compound  space group  system  method  remark  result
nickel molybdenum nitride Ni2Mo6N9  P63/mcm  double counting: fixed, bands: r2scan, kelvin: 600  r2SCAN+DMFT at 600 K with a fixed double counting, paramagnetic  -  E_g (DMFT, paramagnetic) 0.0 eV; maximum single-axis long-lived local moment of the paramagnetic phase from DMFT 1.13 Bohr magnetons; largest equal-time local moment along one axis in DMFT 1.68 Bohr magnetons
intermetallic Co2Ga3  P4  double counting: fixed, bands: pbesol, kelvin: 600  PBEsol+DMFT at 600 K with a fixed double counting, paramagnetic  -  E_g (DMFT, paramagnetic) 0.0 eV; m*/m_band (DMFT) 1.75; Sommerfeld constant per formula unit calculated within DMFT 15.6 mJ/(mol K²); maximum single-axis long-lived local moment of the paramagnetic phase from DMFT 0.99 Bohr magnetons; largest equal-time local moment along one axis in DMFT 1.64 Bohr magnetons
scandium titanium nitride ScTi3N4  C2/m  double counting: following, bands: r2scan, kelvin: 600  r2SCAN+DMFT at 600 K, paramagnetic  -  E_g (DMFT, paramagnetic) 0.0 eV; m*/m_band (DMFT) 1.18; Sommerfeld constant per formula unit calculated within DMFT 8.5 mJ/(mol K²); DMFT local moment m_loc on long timescales 0.10 Bohr magnetons; DMFT instantaneous local magnetic moment 1.41 Bohr magnetons
intermetallic V6InSn  Pmma  -  PBEsol+DMFT at 600 K with a fixed double counting, paramagnetic  -  E_g (DMFT, paramagnetic) 0.0 eV; m*/m_band (DMFT) 1.49; Sommerfeld constant per formula unit calculated within DMFT 35.9 mJ/(mol K²); largest equal-time local moment along one axis in DMFT 2.01 Bohr magnetons; maximum single-axis long-lived local moment of the paramagnetic phase from DMFT 0.47 Bohr magnetons
copper gallium chromium selenide CuGaCr4Se8  F-43m  -  PBEsol+DMFT at 600 K with a fixed double counting, paramagnetic  -  E_g (DMFT, paramagnetic) 0.5 eV; largest equal-time local moment along one axis in DMFT 3.46 Bohr magnetons; DMFT local moment m_loc on long timescales 3.25 Bohr magnetons
niobium manganese aluminum carbide NbMn2AlC2  P63/mmc  double counting: fixed, bands: pbesol, kelvin: 600  PBEsol+DMFT at 600 K with a fixed double counting, paramagnetic  -  E_g (DMFT, paramagnetic) 0.0 eV; m*/m_band (DMFT) 2.24; Sommerfeld constant per formula unit calculated within DMFT 38.9 mJ/(mol K²); maximum single-axis long-lived local moment of the paramagnetic phase from DMFT 0.99 Bohr magnetons; largest equal-time local moment along one axis in DMFT 2.13 Bohr magnetons
Li2BaFeAlAs3  Pmmn  double counting: fixed, bands: r2scan, kelvin: 600  r2SCAN+DMFT at 600 K with a fixed double counting, paramagnetic  -  E_g (DMFT, paramagnetic) 0.0 eV
intermetallic Ti4MnGaAl2  P4/mmm  double counting: fixed, bands: r2scan, kelvin: 600  r2SCAN+DMFT at 600 K with a fixed double counting, paramagnetic  -  E_g (DMFT, paramagnetic) 0.0 eV; maximum single-axis long-lived local moment of the paramagnetic phase from DMFT 1.19 Bohr magnetons; largest equal-time local moment along one axis in DMFT 2.23 Bohr magnetons
zirconium titanium germanide ZrTi2Ge  Cmcm  -  PBEsol+DMFT at 600 K with a fixed double counting, paramagnetic  -  E_g (DMFT, paramagnetic) 0.0 eV; m*/m_band (DMFT) 1.19; Sommerfeld constant per formula unit calculated within DMFT 9.5 mJ/(mol K²); largest equal-time local moment along one axis in DMFT 1.67 Bohr magnetons; maximum single-axis long-lived local moment of the paramagnetic phase from DMFT 0.21 Bohr magnetons
PrMg2Ni  Cmcm  double counting: fixed, bands: pbesol, kelvin: 600  PBEsol+DMFT at 600 K with a fixed double counting, paramagnetic  4f levels left out; 4f moments left out  E_g (DMFT, paramagnetic) 0.0 eV; m*/m_band (DMFT) 1.07; Sommerfeld constant per formula unit calculated within DMFT 7.3 mJ/(mol K²); maximum single-axis long-lived local moment of the paramagnetic phase from DMFT 0.04 Bohr magnetons; largest equal-time local moment along one axis in DMFT 0.92 Bohr magnetons
intermetallic Zr5Co2Pd13  P4/m  double counting: fixed, bands: pbesol, kelvin: 600  PBEsol+DMFT at 600 K with a fixed double counting, paramagnetic  -  E_g (DMFT, paramagnetic) 0.0 eV; m*/m_band (DMFT) 1.46; Sommerfeld constant per formula unit calculated within DMFT 32.2 mJ/(mol K²); maximum single-axis long-lived local moment of the paramagnetic phase from DMFT 0.41 Bohr magnetons; largest equal-time local moment along one axis in DMFT 1.43 Bohr magnetons